According to r²SCAN, Ti₃MgO₅ (Cm, #8) has a volume of the conventional unit cell of 180.9 Å³, a number of formula units Z of 2 and a volume per atom of 10.05 Å³.